DFT results

[r2SCAN] hexagonal Hf2GeN (space group P63/mmc, no. 194), O_N, 1/8 substitution: electronic DOS in a window of about ±0.4 eV centered on the Fermi energy = 0.391 states/eV per atom
[r2SCAN] rhombohedral W6Mo (space group R-3, no. 148): CIE 1976 lightness = 80, redness (a*) = -2, CIELAB b* = 3, C*ab = 3
[r2SCAN] Ba3Pt8Cu (space group R3m): E_form = -0.61 eV atom⁻¹
[HSE06] monoclinic Ag5H2F12 (space group P21/c, no. 14): calculated smallest valence-to-conduction band separation at the same k-point = 2.57 eV
[PET-OMat-S (machine-learned potential)] tetragonal TiIrRhAl (space group I-4m2, no. 119): compression modulus = 209 GPa
[r2SCAN+rVV10] a-Hf0.8Y0.12Sr0.08O1.697N0.108 (remark: a learned potential made the glass; this method failed its lab check; its conductivities tend to be low): κAF at 100 K = 0.402 W m-1 K-1, κAF at 150 K = 0.540 W m-1 K-1, κAF at 200 K = 0.644 W m-1 K-1, κAF at 250 K = 0.720 W m-1 K-1, κAF at 400 K = 0.841 W m-1 K-1, κAF at 500 K = 0.878 W m-1 K-1
[HSE06] wurtzite GaN (space group P63mc, no. 186): calculated smallest valence-to-conduction band separation at the same k-point = 3.25 eV, calculated band-gap energy (incl. SOC) = 3.24 eV [lab value: band gap = 3.5 eV (hexagonal, 0 K), band gap = 3.5 eV (wurtzite, 300 K)]
[r2SCAN with HSE06 band edges] orthorhombic Ra2B5O9I (space group Pnn2, no. 34), V_B, Wyckoff position 4c at (0.26, 0.99, 0.13), growth conditions giving the defect its lowest formation energy (remark: further charges may be stable): charge-state +3 formation energy (EF at the VB maximum) = 4.54 eV, charge-state +2 formation energy (EF at the VB maximum) = 3.88 eV, charge-state +1 formation energy (EF at the VB maximum) = 4.49 eV, charge-state 0 formation energy (EF at the VB maximum) = 6.08 eV, charge-state -1 formation energy (EF at the VB maximum) = 7.83 eV, charge-state -2 formation energy (EF at the VB maximum) = 10.88 eV
[r2SCAN] tetragonal V5Fe4Co (space group P4/mmm, no. 123): principal EFG component Vzz at the Co site = 0.13 ×10²¹ V/m², electric field gradient asymmetry η at the cobalt nucleus = 0.00, Co quadrupolar coupling magnitude = 1.35 MHz, highest NQR transition frequency for Co = 0.289 MHz
[r2SCAN] Ti2Ni-type Hf2Co: electronic density of states at the Fermi level N(EF) = 0.80 per eV per atom
[r2SCAN] tetragonal ScGe (space group I41/amd, no. 141): CIE 1976 lightness = 74, redness (a*) = 0.00, CIELAB b* = 0.00, C*ab = 0.00
[HSE06 + SOC] orthorhombic BaLaAgTeS2 (space group Cmcm, no. 63), hole-type charge carriers: thermoelectric power (TEP) at 600 K with doping of 1e+18 per cubic centimetre = 598 μV/K, thermoelectric power (TEP) at 600 K with doping of 1e+19 per cubic centimetre = 400 μV/K, thermoelectric power (TEP) at 600 K with doping of 1e+20 per cubic centimetre = 204 μV/K, thermoelectric power (TEP) at 600 K with doping of 1e+21 per cubic centimetre = 48 μV/K
[r2SCAN and r2SCAN+rVV10] triclinic HgC12N6H8Br2 (space group P-1, no. 2): clamped-ion dielectric permittivity ε(∞) = 3.57, lattice contribution to the static dielectric constant = 1.55, index of refraction = 1.89, optical anisotropy Δn = 0.410, optical reflectivity at photon energies below Eg = 0.095, electronic polarisability = 38.8 Å³ per formula unit
[r2SCAN] Ca2MnGe2 (space group C2/m): minimum Mn–Ge interatomic distance = 2.58 angstrom, shortest Ge–Ge distance = 2.64 angstrom, minimum Ca–Ge interatomic distance = 3.05 angstrom
[r2SCAN] trigonal Ga2Al6N7P (space group P3m1, no. 156), Hg_Al (site 6 of 6), 1/18 substitution (remark: doubtful): substitution energy E_sub = 4.34 eV
[r2SCAN] NiRu3Al4 (space group Pmmm): Bader partial charge averaged over Ni sites = -1.13 e, Bader partial charge averaged over Ru sites = -2.34 e, Bader partial charge averaged over Al sites = 2.04 e
[r2SCAN] monoclinic Ni5Ir (space group C2/m, no. 12): modulus of elasticity in shear = 106 GPa, Young's modulus E = 276 GPa
[r2SCANh] rhombohedral double perovskite Sr2CrOsO6: electronic band gap (r2SCANh hybrid meta-GGA) = 2.01 eV, Eg,dir − Eg (r2SCANh) = 0.54 eV
[r2SCAN] NaNiTc2O8 (space group C2/m): Curie point Tc = 142 K, magnetic transition temperature (MFA) = 248 K, θCW = 248 K, magnon energy bandwidth = 223 meV
[r2SCAN+rVV10] triclinic MnIn2SeS3 (space group P1, no. 1), at a temperature of 300 K: median free path of the heat carriers = 91 nm, median vg of heat-carrying phonons = 2.1 km s⁻¹, thermal-conductivity-weighted median phonon lifetime = 41 ps
[r2SCAN] orthorhombic RbDy2CuS4 (space group Cmcm, no. 63): E_form = -1.93 eV atom⁻¹
[r2SCAN+rVV10] a-Si11Se39S50 (at.%) (remark: a learned potential made the glass): density = 2.852 g/cc, elastic modulus = 9.592 GPa, mean coordination number = 2.217, bond length (mean) = 2.197 angstrom, per-atom formation energy = -0.114 eV atom⁻¹
[r2SCAN+U] monoclinic RbCrUO6 (space group P21/c, no. 14): density = 5.33 g/cc, formation energy with respect to competing phases = -35 meV per atom
[r2SCAN with HSE06 band edges] triclinic AlVO4 (space group P-1, no. 2), Al_V, Wyckoff 2i, at 0.2 0.1 0.84 in direct coordinates (remark: further charges may be stable): PL FWHM (300 K, hole capture, initial charge -2) = 0.58 eV